GGA-PBEsol predicts that Ti₃SiC₄ (P4̄3m, No. 215) has a cell volume V of 98.04 Å³ and a number of atoms in the cell of 8.

PET-MAD-S 1.6 (machine-learned potential) gives CaGe₃Se₂S₂ (P4/mmm, No. 123) a cell volume V (8 atoms) of 179.5 Å³ and a volume per atom of 22.44 Å³.

r²SCAN predicts that LaPdAs (P6₃/mmc, No. 194) has a cell volume V (6 atoms) of 134.6 Å³ and a volume per atom of 22.43 Å³.

GGA-PBEsol gives LiFePb₂O₆ (R3, No. 146) a cell volume V (hexagonal axes) of 341.9 Å³ and a number of formula units Z of 3.

r²SCAN predicts that RbLiMg₂F₆ (P3̄1m, No. 162) has a cell volume V (10 atoms) of 149.7 Å³.

r²SCAN gives DyPaO₄ (I4₁/a, No. 88) a cell volume V (120 atoms) of 1549 Å³ and a volume per atom of 12.91 Å³.

GGA-PBEsol gives thortveitite-type In₂Ge₂O₇ (C2/m, No. 12) a cell volume V (Z = 2) of 286.5 Å³.

rSCAN predicts that Ni (Fm-3m) has a cell volume V (4 atoms) of 41.94 Å³.

GGA-PBEsol gives MoW₂GeSi₅ (Cm, No. 8) a cell volume V (Z = 2) of 244.8 Å³.

r²SCAN gives K₃Sc₃HfS₈ (R3̄m, No. 166) a cell volume V (hexagonal axes) of 1091 Å³ and a number of formula units Z of 3.

r²SCAN predicts that Na3CrRh2Se6 (C2/m) has a cell volume V (Z = 2) of 491.3 Å³.

LDA predicts that SnSeS (P1, No. 1) has a cell volume V of 207.9 Å³, a number of formula units Z of 3 and a volume per atom of 23.11 Å³.

r2SCAN+SOC predicts that ScV2N (Cmmm) has a cell volume V (Z = 2) of 105.0 Å³.

B3LYP gives CaFe2O4-type SrIn₂O₄ a cell volume V (28 atoms) of 382.5 Å³ and a volume per atom of 13.66 Å³.

GGA-PBE predicts that GaAlNP (P3m1, No. 156) has a cell volume V (8 atoms) of 123.6 Å³.

r²SCAN gives BeMg4Se3Te2 (Imm2) a cell volume V (Z = 2) of 539.8 Å³.

PET-OMat-S (machine-learned potential) predicts that MgHfZn₂ (Fm3̄m, No. 225) has a cell volume V of 281.7 Å³ and a number of atoms in the cell of 16.

GGA-PBEsol gives CaPd₂GeP (Fmm2, No. 42) a cell volume V of 347.8 Å³ and a number of atoms in the cell of 20.

r²SCAN predicts that ThGeSe (I4/mmm, No. 139) has a cell volume V of 291.0 Å³ and a number of formula units Z of 4.

GGA-PBEsol gives TaNbRh₆Co₆Al₂ (Imm2, No. 44) a cell volume V of 405.9 Å³ and a number of formula units Z of 2.

EAM (force field) gives Fe2Co9Pd (P3m1) a cell volume V of 138.7 Å³, a number of formula units Z of 1 and a volume per atom of 11.56 Å³.

GGA-PBEsol predicts that Ba₂YGaTe₅ (Cmc2₁, No. 36) has a cell volume V of 1229 Å³ and a number of atoms in the cell of 36.

HSE12s gives Pu₂O₂S (P3̄m1, No. 164) a cell volume V (5 atoms) of 91.61 Å³.

r2SCAN+U gives Na₂Co(PO₄)F (Pbcn, No. 60) a cell volume V of 837.4 Å³ and a number of atoms in the cell of 72.

MS2 predicts that B2 LuPd has a cell volume V (Z = 1) of 39.42 Å³.

GGA-PBEsol predicts that HfAg₈ (I4/mmm, No. 139) has a cell volume V of 307.6 Å³ and a number of atoms in the cell of 18.

r²SCAN predicts that NbNiBe₄ (Cmmm, No. 65) has a cell volume V of 119.3 Å³ and a number of atoms in the cell of 12.

r²SCAN gives Sn₃V₄O₁₆ (C2/m, No. 12) a cell volume V of 621.9 Å³, a number of atoms in the cell of 46 and a volume per atom of 13.52 Å³.

r²SCAN predicts that Cs₂GeCl₃Br (I4mm, No. 107) has a cell volume V of 494.4 Å³ and a number of atoms in the cell of 14.

r²SCAN gives Th3CoNi2Ga3 (P-62m) a cell volume V (Z = 1) of 170.1 Å³.

MS-PBEl gives AuAgIn₂Te₄ (Fmm2, No. 42) a cell volume V of 1074 Å³, a number of atoms in the cell of 32 and a volume per atom of 33.57 Å³.

r2SCAN+rVV10 predicts that ZnGe₂Se₃ (R3m, No. 160) has a cell volume V (hexagonal axes, Z = 3) of 415.1 Å³.